Computed values

AuIn5Se8 (F-43m) was studied in r²SCAN+rVV10, where its unit cell volume (Z = 4) equals 1457 Å³.
Within DFT-PBE, SrCo2As2 (I4/mmm, no. 139) is found to have a cell volume V (10 atoms) of 184.5 Å³.
Within vdW-DF2, sulfur(IV) oxide (SO2) (Aea2, no. 41) is found to have a unit-cell volume of 207.3 Å³ and a number of formula units Z of 4.
ordered Mg0.5Cd0.5Te (P3m1, no. 156) was studied in DFT-PBE, where its unit cell volume equals 141.5 Å³, its number of atoms in the cell equals 4 and its volume per atom equals 35.37 Å³.
Within DFT (r2SCAN), Li9Ca2AlNF13 (I4/mmm, no. 139) is found to have a unit cell volume (Z = 4) of 968.2 Å³.
Within r²SCAN+D4, Ta8Al (R-3, no. 148) is found to have a volume of the unit cell (hexagonal axes) of 479.5 Å³ and a number of formula units Z of 3.
Within DFT (r2SCAN), Ca2MgNSb (P4/mmm, no. 123) is found to have a cell volume of 103.3 Å³, a number of atoms in the cell of 5 and a volume per atom of 20.67 Å³.
Ba3MgRuIrO9 (P-3m1, no. 164) was studied in DFT (r2SCAN), where its cell volume V equals 410.1 Å³, its number of atoms in the cell equals 30 and its volume per atom equals 13.67 Å³.
Li2BiSbO6 (P4/m, no. 83) was studied in DFT (LDA), where its cell volume (Z = 1) equals 116.8 Å³.
Within hybrid DFT (HSE06), MgBeSnPbP4 (I-4) is found to have a unit-cell volume of 362.5 Å³, a number of atoms in the cell of 16 and a volume per atom of 22.65 Å³.
Within DFT (r2SCAN), ZrTaC2 (R-3m, no. 166) is found to have a cell volume V (hexagonal axes, Z = 3) of 143.8 Å³ and a volume per atom of 11.99 Å³.
FePt3Al (C2/c, no. 15) was studied in DFT (r2SCAN), where its volume of the conventional unit cell equals 289.6 Å³, its number of formula units Z equals 4 and its volume per atom equals 14.48 Å³.
Within DFT (r2SCAN), Ir4CuNi3 (Fmm2, no. 42) is found to have a unit cell volume (Z = 4) of 407.5 Å³ and a volume per atom of 12.73 Å³.
GaNb3O9 (C2/c, no. 15) was studied in DFT (r2SCAN), where its unit cell volume equals 827.3 Å³ and its number of formula units Z equals 4.
Hf2CuZn (Amm2, no. 38) was studied in DFT (r2SCAN), where its unit-cell volume (Z = 2) equals 140.0 Å³.
KIBr2 (P63/mmc) was studied in DFT-PBEsol, where its cell volume (Z = 2) equals 385.1 Å³.